## glassy SrTiO3, substitutional hydrogen on the oxygen site, mean over sites, Fermi level at the valence band's top, against H2 molecules and O2 molecules
DFT-HSE06 results
remark: this method failed its lab check; a learned potential made the glass
ΔEf (charge state +1): 0.72 eV
ΔEf (charge state 0): 4.64 eV

## glassy Al2HfO5, substitutional copper on the hafnium site, mean over sites, Fermi level at the valence band's top, against fcc Cu and hcp Hf
DFT-r2SCAN results
remark: the same calculation in HSE06 failed its lab check; a learned potential made the glass
ΔEf (charge state 0): 10.77 eV
ΔEf (charge state -1): 11.20 eV
ΔEf (charge state -2): 12.78 eV
ΔEf (charge state -3): 16.14 eV